Computed values

LaFe2C3 (No. 63) / DFT (r2SCAN) / energy above the convex hull: 152 meV per atom / E_coh: 6.04 eV/atom / D(EF): 0.08 per eV per atom / band value of the electronic specific heat coefficient: 1.08 mJ/(mol K²) / mass density: 6.23 g/cm³
GeI3Br4 (No. 38) / r2SCAN+rVV10 / E_coh: 2.17 eV/atom / D(EF): 0.06 per eV per atom / band value of the electronic specific heat coefficient: 1.20 mJ/(mol K²) / mass density: 4.11 g/cm³ / DFT+SOC formation energy: -0.376 eV/atom